DFT results

r²SCAN predicts that the neutral H_i defect in RbPbSbCl6 (space group P312, no. 149) (27 atoms/cell) has a net spin moment of the cell of 1 μB and a largest spin moment on one atom of 0.314 μB.